{"compound": "Ti2Au3Al intermetallic", "space_group": "P2/m, no. 10", "method": "r²SCAN", "average volume of titanium atoms by Bader partitioning [Å3]": 10.7, "average volume of gold atoms by Bader partitioning [Å3]": 23.8, "average volume of aluminum atoms by Bader partitioning [Å3]": 7.3}
{"compound": "K2ZrGe2O6", "space_group": "C2/m, no. 12", "method": "r²SCAN", "average volume of potassium atoms by Bader partitioning [Å3]": 18.6, "average volume of zirconium atoms by Bader partitioning [Å3]": 10.1, "average volume of germanium atoms by Bader partitioning [Å3]": 11.3, "average volume of oxygen atoms by Bader partitioning [Å3]": 16.1}
{"compound": "Sc4Cu3Ag intermetallic", "space_group": "P4/mmm, no. 123", "method": "r²SCAN", "average volume of scandium atoms by Bader partitioning [Å3]": 11.8, "average volume of copper atoms by Bader partitioning [Å3]": 22.7, "average volume of silver atoms by Bader partitioning [Å3]": 26.5}
{"compound": "Ti4SnBiN2", "space_group": "P-6m2", "method": "r²SCAN", "average volume of titanium atoms by Bader partitioning [Å3]": 10.2, "average volume of tin atoms by Bader partitioning [Å3]": 26.9, "average volume of bismuth atoms by Bader partitioning [Å3]": 27.3, "average volume of nitrogen atoms by Bader partitioning [Å3]": 12.5}
{"compound": "La2InBi4 intermetallic", "space_group": "P-4m2, no. 115", "method": "r2SCAN+rVV10", "average volume of lanthanum atoms by Bader partitioning [Å3]": 24.8, "average volume of indium atoms by Bader partitioning [Å3]": 28.4, "average volume of bismuth atoms by Bader partitioning [Å3]": 37.7}
{"compound": "Ba2MgAu4In3", "space_group": "P-4m2", "method": "r²SCAN", "average volume of barium atoms by Bader partitioning [Å3]": 27.8, "average volume of magnesium atoms by Bader partitioning [Å3]": 8.5, "average volume of gold atoms by Bader partitioning [Å3]": 32.3, "average volume of indium atoms by Bader partitioning [Å3]": 22.9}
{"compound": "C16H38I2N4O2", "space_group": "P-1, no. 2", "method": "r2SCAN+rVV10", "average volume of carbon atoms by Bader partitioning [Å3]": 8.3, "average volume of hydrogen atoms by Bader partitioning [Å3]": 5.6, "average volume of oxygen atoms by Bader partitioning [Å3]": 19.3, "average volume of nitrogen atoms by Bader partitioning [Å3]": 11.9, "average volume of iodine atoms by Bader partitioning [Å3]": 52.6}
{"compound": "C14H8F16I2N2", "space_group": "P-1", "method": "r2SCAN+rVV10", "average volume of carbon atoms by Bader partitioning [Å3]": 6.3, "average volume of hydrogen atoms by Bader partitioning [Å3]": 6.3, "average volume of nitrogen atoms by Bader partitioning [Å3]": 22.4, "average volume of iodine atoms by Bader partitioning [Å3]": 45.7, "average volume of fluorine atoms by Bader partitioning [Å3]": 14.2}
{"compound": "Ti4C2Se", "space_group": "Cmcm, no. 63", "method": "r²SCAN", "average volume of titanium atoms by Bader partitioning [Å3]": 10.0, "average volume of carbon atoms by Bader partitioning [Å3]": 14.0, "average volume of selenium atoms by Bader partitioning [Å3]": 22.5}
{"compound": "BiHgBr5 (bismuth mercury bromide)", "space_group": "C2/c, no. 15", "method": "r2SCAN+rVV10", "average volume of bismuth atoms by Bader partitioning [Å3]": 22.1, "average volume of mercury atoms by Bader partitioning [Å3]": 26.1, "average volume of bromine atoms by Bader partitioning [Å3]": 38.0}
{"compound": "LaPdPtSi (lanthanum palladium platinum silicide)", "space_group": "P4/nmm, no. 129", "method": "r²SCAN", "average volume of lanthanum atoms by Bader partitioning [Å3]": 20.5, "average volume of palladium atoms by Bader partitioning [Å3]": 19.2, "average volume of platinum atoms by Bader partitioning [Å3]": 28.9, "average volume of silicon atoms by Bader partitioning [Å3]": 13.4}
{"compound": "Y3Ga2Sn3 intermetallic", "space_group": "Cmcm, no. 63", "method": "r²SCAN", "average volume of yttrium atoms by Bader partitioning [Å3]": 17.3, "average volume of gallium atoms by Bader partitioning [Å3]": 24.6, "average volume of tin atoms by Bader partitioning [Å3]": 30.4}
{"compound": "C13H15NO4Zn", "space_group": "P-1, no. 2", "method": "r2SCAN+rVV10", "average volume of nitrogen atoms by Bader partitioning [Å3]": 13.3, "average volume of hydrogen atoms by Bader partitioning [Å3]": 6.1, "average volume of zinc atoms by Bader partitioning [Å3]": 10.3, "average volume of carbon atoms by Bader partitioning [Å3]": 9.3, "average volume of oxygen atoms by Bader partitioning [Å3]": 15.3}
{"compound": "silicon monotelluride (SiTe)", "space_group": "Cmc21, no. 36", "method": "r2SCAN+rVV10", "average volume of silicon atoms by Bader partitioning [Å3]": 17.9, "average volume of tellurium atoms by Bader partitioning [Å3]": 39.4}
{"compound": "Rh5GeB2", "space_group": "Immm, no. 71", "method": "r²SCAN", "average volume of rhodium atoms by Bader partitioning [Å3]": 14.3, "average volume of germanium atoms by Bader partitioning [Å3]": 14.3, "average volume of boron atoms by Bader partitioning [Å3]": 6.4}
{"compound": "Pd3Pt2Sb2 (palladium platinum antimonide)", "space_group": "C2/m, no. 12", "method": "r²SCAN", "average volume of palladium atoms by Bader partitioning [Å3]": 17.0, "average volume of platinum atoms by Bader partitioning [Å3]": 18.9, "average volume of antimony atoms by Bader partitioning [Å3]": 17.5}